Computed values

crystal, symmetry, theory, remark, result
Sr10Fe5WMo4O30, "P-1, #2", r2SCAN+U shifted to the HSE06 gap, -, refractive index along the b axis at 589 nm 1.61; index of refraction at 38° to the a-axis for a wavelength of 589 nm 2.03; index of refraction at 589 nm for light polarized 31° from the c-axis 2.13
LiNi3O4, C2/m, Boltzmann equation in the hybrid HSE06, -, "κ_C/(κ_P + κ_C) at 300 K (phonon BTE, HSE06) 6.98 %; mean relative phonon linewidth at 300 K (BTE, HSE06) 2.20 %"
YMn2Al2C, "P4/mmm, #123", SCAN+rVV10, -, DOS near E_F (about ±0.4 eV) 0.412 states/eV per atom; spin polarisation of the electronic states near the Fermi level -17.14 %; maximum local spin moment 1.579 μB
monolayer SnO on AuAl2(111), -, r2SCAN+rVV10, the sheet didn't stay whole, unrelaxed separation energy per unit area 0.916 J/m2; monolayer–substrate separation 2.588 angstrom; work function Φ of the contact 4.473 eV
Ca2Mo3O8, "P6_3mc, #186", r2SCAN+U, -, average Ca Bader charge 1.61 e; average Mo Bader charge 2.31 e; average O Bader charge -1.27 e
La3Au3Sb4, I-43d, "strained cells' levels (r2SCAN, without spin-orbit coupling)", -, valence-band deformation potential 1.1 eV
CaLaCrWO6, "Pc, #7", r2SCAN+U, -, site-resolved magnetic moment (Cr) 2.33 μB; site-resolved magnetic moment (W) -0.86 μB
Y3Rh2Cu, "P-3m1, #164", r2SCAN meta-GGA, -, shear modulus G 40 GPa; Young modulus 106 GPa